formula  space group  experiment  method  result
MnSO4  Cc  MnSO4 (CrVO4 type): ordered moment = 4.8 μB (for Mn, neutron diffraction)  GGA-PBE  largest local moment 3.98 μB; μ_0M_s 0.00 T; magnetic energy difference ΔE = E_other − EFM (lowest-energy other order) -10 meV per magnetic atom
Sc2SeI2  P-3m1  -  r²SCAN  average volume per atom 28.8 A^3/atom
BaIn2Te4  I-42d  -  r²SCAN  formation energy per atom -0.89 eV/atom
chalcopyrite CuAlTe2  -  band gap = 2.06 eV  GGA-PBEsol  theoretical bandgap energy 1.15 eV